Computed values

| Crystal | Space group | Case | Functional | Remark | Result |
|---|---|---|---|---|---|
| rhombohedral Pd4SrO8 | R-3m, no. 166 | (0001) in-plane biaxial strain of -3% | AM05 | doubtful: the average over energy may be far from the value at the Fermi level itself, and can even change the other way | density of electronic states g(E) within roughly 0.4 eV on either side of the Fermi level 0.848 states/eV per atom |
| ThSiTe | I4/mmm | - | DFT-r2SCAN | - | average volume per atom 26.9 Å³/atom |
| hexagonal Nb3TiTe6 | P6322, no. 182 | - | r2SCAN+rVV10 | - | magnetization 0.050 T; P(EF) 77 % |
| Pnma NiSi(001) on I41/amd YSi2(103) | - | - | r2SCAN+rVV10 | - | ideal work of separation (W_sep) 2.23 J m-2; shortest nearest-neighbor distance across the interface 2.25 Å; work function of NiSi minus that of YSi2 0.410 eV |
| La2Rh3PtSn4 | P-4m2 | - | DFT-r2SCAN | - | unscreened free-carrier plasma energy ħω_p 4.05 eV; lowest principal unscreened plasma frequency 2.63 eV; energy of the lowest plasmon mode 13.55 eV; plasmonic figure of merit −ε′/ε″ at 633 nm 0.01; solar absorptance of an opaque sample 43 %; luminous transmittance of a 10 nm thick film 35 % |
| orthorhombic Mg2SiO4 | Cmc21, no. 36 | iridium replacing magnesium (4-fold site), 1 of 12 replaced | N12 | - | total spin moment ms of the cell 0.999 μ_B; max. atomic spin moment ms 0.713 μ_B |
| Sc3AlN2 | P63/mmc | - | DFT-r2SCAN | - | avg. on-site spring constant k of Sc 209 N/m; avg. on-site spring constant k of Al 62 N/m; avg. on-site spring constant k of N 189 N/m |
| TlGe2VBr8 | P-3 | - | r2SCAN+U+rVV10 | - | average volume per atom 29.4 Å³/atom |
| tetragonal CsFr2H3 | I4/mmm, no. 139 | cell parameters taken from Fr2RbH3 | DD-r2SCANH | - | calculated smallest direct gap 4.086 eV |
| Sc2Mo3Ge4 | Pnma | - | DFT-r2SCAN | - | average QTAIM atomic volume of Sc 11.1 Å^3; average QTAIM atomic volume of Mo 16.6 Å^3; average QTAIM atomic volume of Ge 19.1 Å^3 |
| LaCN2F | - | (110) film, ≈13-Å-thick layer with the outermost F substituted by Cl, indices in the ordered crystal's lattice basis | HSEsol | - | EA 2.94 eV |
| orthorhombic RhNi6V | Amm2, no. 38 | - | DFT-r2SCAN | - | density of electronic states at εF 1.23 per eV per atom |